Calculated properties

Task: estimate the r2SCAN+rVV10 result for cubic La₃Bi [Pm-3m, cubic].
Answer: La 5d partial density of states at the Fermi level per eV per La atom 1.29, La 4f partial density of states at the Fermi level per eV per La atom 0.14, Bi 6s partial density of states at the Fermi level per eV per Bi atom 0.012 and Bi 6p partial density of states at the Fermi level per eV per Bi atom 0.17

Task: estimate the r²SCAN result for Rh5Pd [P4/mmm].
Answer: Rh 4d partial density of states at the Fermi level per eV per Rh atom 1.46 and Pd 4d partial density of states at the Fermi level per eV per Pd atom 1.22

Task: estimate the r²SCAN result for hexagonal Y₂Ru₃Ir [P6₃/mmc, hexagonal].
Answer: Y 4d partial density of states at the Fermi level per eV per Y atom 0.33, Ru 4d partial density of states at the Fermi level per eV per Ru atom 1.05 and Ir 5d partial density of states at the Fermi level per eV per Ir atom 0.59

Task: estimate the r²SCAN result for tetragonal La₂PtZn₃Al₄ [P-4m2, tetragonal].
Answer: La 5d partial density of states at the Fermi level per eV per La atom 0.79, La 4f partial density of states at the Fermi level per eV per La atom 0.077, Pt 5d partial density of states at the Fermi level per eV per Pt atom 0.29, Zn 3d partial density of states at the Fermi level per eV per Zn atom 0.014 and Al 3p partial density of states at the Fermi level per eV per Al atom 0.33

Q: What does r²SCAN give for hexagonal La₃Mg₃PtIn₂ [P-62m, hexagonal]?
A: The La 5d partial density of states at the Fermi level per eV per La atom is 1.56, the La 4f partial density of states at the Fermi level per eV per La atom is 0.089, the Pt 5d partial density of states at the Fermi level per eV per Pt atom is 0.14, the In 5s partial density of states at the Fermi level per eV per In atom is 0.020 and the In 5p partial density of states at the Fermi level per eV per In atom is 1.01.

Q: What does r²SCAN give for monoclinic YAg₅ [C2/m, monoclinic]?
A: The Y 4d partial density of states at the Fermi level per eV per Y atom is 1.03 and the Ag 4d partial density of states at the Fermi level per eV per Ag atom is 0.051.

Q: What does r²SCAN give for tetragonal VFe₂Pd [P4/mmm, tetragonal]?
A: The V 3d partial density of states at the Fermi level per eV per V atom is 0.59, the Fe 3d partial density of states at the Fermi level per eV per Fe atom is 0.63 and the Pd 4d partial density of states at the Fermi level per eV per Pd atom is 0.14.

Q: What does r²SCAN give for trigonal RaPt₂O₆ [P-31m, trigonal]?
A: The Ra 6d partial density of states at the Fermi level per eV per Ra atom is 0.010, the Pt 5d partial density of states at the Fermi level per eV per Pt atom is 0.14 and the O 2p partial density of states at the Fermi level per eV per O atom is 0.079.

Task: estimate the r²SCAN result for orthorhombic BaNi₁₀P₆ [Cmce, orthorhombic].
Answer: Ba 5d partial density of states at the Fermi level per eV per Ba atom 0.31, Ni 3d partial density of states at the Fermi level per eV per Ni atom 0.51 and P 3p partial density of states at the Fermi level per eV per P atom 0.42

Q: What does r²SCAN give for tetragonal CaPd₉In₂ [P4/mmm, tetragonal]?
A: The Ca 3d partial density of states at the Fermi level per eV per Ca atom is 0.21, the Pd 4d partial density of states at the Fermi level per eV per Pd atom is 0.77, the In 5s partial density of states at the Fermi level per eV per In atom is 0.21 and the In 5p partial density of states at the Fermi level per eV per In atom is 0.13.

Q: What does r²SCAN give for tetragonal La₂Ag₃In₄Ga [P-4m2, tetragonal]?
A: The Ga 4p partial density of states at the Fermi level per eV per Ga atom is 0.20.

Q: What does r²SCAN give for orthorhombic Ni₃Pt₃Al₂ [Pmmm, orthorhombic]?
A: The Ni 3d partial density of states at the Fermi level per eV per Ni atom is 0.64, the Pt 5d partial density of states at the Fermi level per eV per Pt atom is 0.27 and the Al 3p partial density of states at the Fermi level per eV per Al atom is 0.12.